First-principles data

Cs2Zn2O3 [C2/m] was studied in r2SCAN, where its field gradient Vzz (Cs) equals -10.4 ×10²¹ V/m², its field gradient's asymmetry (Cs) equals 0.31, its quadrupole coupling size (Cs) equals 0.864 MHz, its highest NQR line (Cs) equals 0.183 MHz, its field gradient Vzz (Zn) equals 6.19 ×10²¹ V/m² and its field gradient's asymmetry (Zn) equals 0.26. ScPt6Al [#123] was studied in r2SCAN, where its field gradient Vzz (Sc) equals 0.22 ×10²¹ V/m², its field gradient's asymmetry (Sc) equals 0.00, its quadrupole coupling size (Sc) equals 1.18 MHz, its highest NQR line (Sc) equals 0.252 MHz, its field gradient Vzz (Al) equals -0.16 ×10²¹ V/m² and its field gradient's asymmetry (Al) equals 0.00. Within r2SCAN, Pd2Ga [#62] is found to have a field gradient Vzz (Ga) of 5.09 ×10²¹ V/m², a field gradient's asymmetry (Ga) of 0.09, a quadrupole coupling size (Ga) of 21.0 MHz and a highest NQR line (Ga) of 10.5 MHz. Within r2SCAN, Sc4GePTe2 [P2/m] is found to have a field gradient Vzz (Ge) of 0.67 ×10²¹ V/m², a field gradient's asymmetry (Ge) of 0.24, a quadrupole coupling size (Ge) of 3.17 MHz, a highest NQR line (Ge) of 0.525 MHz, a field gradient Vzz (P) of -0.20 ×10²¹ V/m² and a field gradient's asymmetry (P) of 0.07. C3H10CdNO7P [#9] was studied in r²SCAN+rVV10, where its field gradient Vzz (N) equals 2.83 ×10²¹ V/m², its field gradient's asymmetry (N) equals 0.98, its quadrupole coupling size (N) equals 1.40 MHz, its highest NQR line (N) equals 1.39 MHz, its field gradient Vzz (Cd) equals 5.42 ×10²¹ V/m² and its field gradient's asymmetry (Cd) equals 0.90. SrCa2GeO [#123] was studied in r2SCAN, where its field gradient Vzz (O) equals -1.74 ×10²¹ V/m², its field gradient's asymmetry (O) equals 0.00, its quadrupole coupling size (O) equals 1.08 MHz and its highest NQR line (O) equals 0.323 MHz. Y2RuAuGa4 [#38] was studied in r2SCAN, where its field gradient Vzz (Ru) equals 2.18 ×10²¹ V/m², its quadrupole coupling size (Ru) equals 24.2 MHz and its highest NQR line (Ru) equals 7.17 MHz. CsAuAsS3 [#12] was studied in r²SCAN+rVV10, where its field gradient Vzz (Cs) equals 3.75 ×10²¹ V/m², its field gradient's asymmetry (Cs) equals 0.69, its quadrupole coupling size (Cs) equals 0.311 MHz, its highest NQR line (Cs) equals 0.063 MHz and its field gradient Vzz (As) equals -5.23 ×10²¹ V/m². carbon tet (CCl4) [#14] was studied in r²SCAN+rVV10, where its field gradient Vzz (C) equals -0.036 ×10²¹ V/m² and its field gradient's asymmetry (C) equals 0.29. PdPt5Sn2 [#55] was studied in r2SCAN, where its field gradient Vzz (Pd) equals -8.37 ×10²¹ V/m², its field gradient's asymmetry (Pd) equals 0.09, its quadrupole coupling size (Pd) equals 134 MHz and its highest NQR line (Pd) equals 40.0 MHz. Within r2SCAN, MgHfPt2 [#123] is found to have a field gradient Vzz (Mg) of -0.30 ×10²¹ V/m², a field gradient's asymmetry (Mg) of 0.00, a quadrupole coupling size (Mg) of 1.45 MHz, a highest NQR line (Mg) of 0.436 MHz and a field gradient's asymmetry (Hf) of 0.00. Within r2SCAN, sodium hexafluoroarsenate(V) (NaAsF6) [#225] is found to have a field gradient Vzz (Na) of 0.00 ×10²¹ V/m², a field gradient Vzz (As) of 0.00 ×10²¹ V/m², a field gradient Vzz (F) of 20.2 ×10²¹ V/m² and a field gradient's asymmetry (F) of 0.00.